Within r²SCAN, SrTaAsO6 (P312) is found to have a cell volume V (Z = 1) of 121.7 Å³.
Al2CS (P3m1) was studied in PBE, where its conventional cell volume (4 atoms) equals 63.18 Å³.
Within r²SCAN, Sn7Si (Cm) is found to have a volume of the unit cell of 530.3 Å³ and a number of formula units Z of 2.
ordered Mg0.5Cd0.5Te (R3m) was studied in MS0, where its unit cell volume (hexagonal axes, 12 atoms) equals 412.6 Å³.
Within PBEsol, TaTeSe3 (Ama2) is found to have a volume of the conventional unit cell (20 atoms) of 474.8 Å³.
InGa2ScO6 (Cm) was studied in LDA, where its cell volume equals 227.3 Å³ and its number of formula units Z equals 2.
ordered GeS1.5Se0.5 (P1) was studied in r²SCAN, where its unit-cell volume equals 151.6 Å³ and its number of atoms in the cell equals 6.
RbLiSiP2 (P4_222) was studied in r2SCAN+rVV10, where its conventional cell volume (Z = 4) equals 453.0 Å³.
Within HSE06, Y2CuAu (Fm-3m) is found to have a unit-cell volume (16 atoms) of 357.3 Å³ and a volume per atom of 22.33 Å³.
W3N (P6322) was studied in PBEsol, where its unit-cell volume equals 104.5 Å³, its number of formula units Z equals 2 and its volume per atom equals 13.06 Å³.
Within GFN1-xTB (tight binding), Ga2Al2PAs3 (Cm) is found to have a unit-cell volume of 359.4 Å³ and a number of formula units Z of 2.
Within LAK, Al4BSb5 (I-4m2) is found to have a volume of the unit cell of 565.8 Å³, a number of formula units Z of 2 and a volume per atom of 28.29 Å³.